DFT results

| formula | symmetry | functional | result |
|---|---|---|---|
| MgTi4C2S | No. 187 | PBEsol | resistivity at 300 K of a square wire 8 nm wide 27.8 μΩ cm |
| Li4PdPt3H4 | No. 123 | PBEsol | resistivity at 300 K of a square wire 8 nm wide 5.1 μΩ cm |
| RuRhAl2 | No. 225 | PBEsol | resistivity at 300 K of a square wire 8 nm wide 12.9 μΩ cm |
| Li2MgAl | No. 216 | PBEsol | resistivity at 300 K of a square wire 8 nm wide 21.4 μΩ cm; product of density and phonon-limited resistivity at 300 K 11.8 μΩ cm g/cm³ |
| LiMgSi | No. 216 | PBEsol | resistivity at 300 K of a square wire 8 nm wide 29.3 μΩ cm |
| MgCu2-type YPt2 | - | PBEsol | resistivity at 300 K of a square wire 8 nm wide 71.0 μΩ cm |
| L12 trinickel silicide | - | PBEsol | resistivity at 300 K of a square wire 8 nm wide 64.5 μΩ cm |
| BaPd2As2 | P4/mmm | PBEsol | resistivity at 300 K of a square wire 8 nm wide 48.8 μΩ cm |
| Ba2MgCd3 | R-3m | PBEsol | resistivity at 300 K of a square wire 8 nm wide 96.9 μΩ cm |
| Mg3Au2Bi | No. 123 | PBEsol | resistivity at 300 K of a square wire 8 nm wide 15.9 μΩ cm |
| Pt3Hg | No. 123 | PBEsol | resistivity at 300 K of a square wire 8 nm wide 19.7 μΩ cm |
| ThGa2 | I41/amd | PBEsol | resistivity at 300 K of a square wire 8 nm wide 118.6 μΩ cm |
| rhodium ditelluride | No. 12 | PBEsol | resistivity at 300 K of a square wire 8 nm wide 60.4 μΩ cm |
| NaCl-type lanthanum monotelluride | - | PBEsol | resistivity at 300 K of a square wire 8 nm wide 35.7 μΩ cm |
| ThAuSn | No. 44 | PBEsol | resistivity at 300 K of a square wire 8 nm wide 103.4 μΩ cm |
| SrAg2 | No. 74 | PBEsol | resistivity at 300 K of a square wire 8 nm wide 21.9 μΩ cm |
| YCo2Si2 | No. 139 | PBEsol | resistivity at 300 K of a square wire 8 nm wide 19.3 μΩ cm |
| Th2CuSi3 | No. 187 | PBEsol | resistivity at 300 K of a square wire 8 nm wide 23.0 μΩ cm |
| BaFe2Al6Si3 | No. 191 | PBEsol | resistivity at 300 K of a square wire 8 nm wide 61.3 μΩ cm |
| BaPd2P2 | No. 123 | PBEsol | resistivity at 300 K of a square wire 8 nm wide 31.6 μΩ cm |
| PdBi2 | No. 225 | PBEsol | resistivity at 300 K of a square wire 8 nm wide 21.5 μΩ cm |
| K2Cd2SnAs | No. 99 | PBEsol | resistivity at 300 K of a square wire 8 nm wide 25.9 μΩ cm |
| NiCu2Zn | No. 123 | PBEsol | resistivity at 300 K of a square wire 8 nm wide 15.0 μΩ cm |
| ThCr2Si2-type ScCo2Si2 | - | PBEsol | resistivity at 300 K of a square wire 8 nm wide 20.2 μΩ cm |
| Sc4CS3 | No. 166 | PBEsol | resistivity at 300 K of a square wire 8 nm wide 47.3 μΩ cm |
| Li2PtH2 | No. 139 | PBEsol | resistivity at 300 K of a square wire 8 nm wide 11.6 μΩ cm |
| Ni3InGa2 | No. 191 | PBEsol | resistivity at 300 K of a square wire 8 nm wide 7.8 μΩ cm |